At the r2SCAN meta-GGA level, Cu2InF6 in Pnnm shows a bulk modulus of 38 GPa.

According to PET-OMat-S (machine-learned potential), monoclinic ScNa₂SbS₄ in No. 10 has a bulk modulus of 46 GPa.

At the r2SCAN meta-GGA level, triclinic SnTi₄O₁₀ in No. 2 shows a bulk modulus of 196 GPa.

At the r2SCAN meta-GGA level, tetragonal Be₂PoTe in No. 115 shows a bulk modulus of 55 GPa.